Computed values

We ran r2SCAN+U+rVV10 on trigonal cobalt(II) fluorosulfate in P-3 (at 300 K) and found that its third- to second-order force ratio F3/F2 in percent at classical thermal displacements is 13.

When an AlxGa1−xAs (x = 0.8125)/AlxGa1−xAs (x = 0.625) heterostructure (substrate: GaAs(001)) is calculated with HSE06 + spin-orbit coupling, the band offset CBM(second layer) − CBM(first layer) is 0.101 eV, the band offset VBM(first layer) − VBM(second layer) is -0.114 eV, the computed bandgap of the first layer is 1.97 eV and the computed bandgap of the second layer is 1.95 eV.